At the r²SCAN level, FePd7 (Fm-3m) shows a Fe magnetic moment of 3.62 μB.
According to GGA-PBEsol, Cd2MgZn3S6 (P1) has a compression modulus of 68 GPa.
According to r2SCAN+rVV10 with HSE06 band edges, tetragonal NiF2 (101) deposited on orthorhombic GeSe (100) has an E_v(film) - E_v(substrate) of -3.50 eV and an E_c(film) - E_c(substrate) of 1.15 eV.
According to r2SCAN+rVV10, Rb2TlAs (P2_1/m) has an electron density-of-states effective mass of 0.75 m_0, an effective conduction band density of states (300 K) of 1.6e+19 cm^-3, an energy distance from the lowest conduction band to the next of 0.32 eV, an effective hole mass of 1.6 m_0, a density of states effective mass of holes of 3.8 m_0 and an effective density of states at the valence band edge at 300 K of 1.9e+20 cm^-3.
At the DD-RSH-CAM level, Pd on Al's site in wurtzite AlN (P63mc) shows a (-1/-2) level relative to the valence band maximum of 4.22 eV, a (-1/-2) level's depth below the conduction band minimum of 2.26 eV, a (-2/-3) level relative to the valence band maximum of 5.25 eV and a (-2/-3) level's depth below the conduction band minimum of 1.22 eV.
At the r²SCAN level, KCaWReO8 (I4_1/a) shows a total magnetic moment per atom of 0.00 Bohr magnetons per atom.
At the HSE12s level, RuO2 (ruthenium dioxide) (P4_2/mnm) shows a lowest zone-center optical phonon frequency (negative if imaginary) of 208.2 1/cm.
At the r2SCAN+U level, WMo2O6 (P4_2/mnm) shows a lattice vibrational free energy at 50 K of 70 meV per atom, a lattice vibrational free energy at 100 K of 69 meV per atom, a lattice vibrational free energy at 200 K of 61 meV per atom, a lattice vibrational free energy at 298 K of 46 meV per atom, a lattice vibrational free energy at 600 K of -34 meV per atom and a lattice vibrational free energy at 1000 K of -196 meV per atom.
According to GGA-PBEsol, TiVO4 (I4_1md) (uniaxially strained by +2% along [100]) has a total magnetic moment per atom of 0.17 Bohr magnetons per atom.
At the r2SCAN+rVV10 with HSE06 band edges level, a F-on-Te substitution in ZnTe (zinc telluride) (P6_3mc) (Wyckoff site 2b, x = 1/3, y = 2/3, z = 0.84) shows a (+1/-1) level relative to the valence band maximum of 1.21 eV and a (+1/-1) level's depth below the conduction band minimum of 1.11 eV.
According to HSE, a complex of a Zn-on-Sn substitution and a Ga-on-Sn substitution in rutile tin dioxide (P4_2/mnm) (remark: the host may rearrange around Ga_Sn–Zn_Sn(0)) has an E_b for (Ga_Sn-Zn_Sn)× formed from Ga_Sn× + Zn_Sn× (energy released on pairing) of 1.39 eV.
At the r²SCAN level, TiMoB3 (Cmcm) shows a stiffness matrix element C11 of 485 GPa, a stiffness matrix element C12 of 179 GPa, a stiffness matrix element C13 of 140 GPa, a stiffness matrix element C22 of 610 GPa, a stiffness matrix element C23 of 124 GPa and a stiffness matrix element C33 of 646 GPa.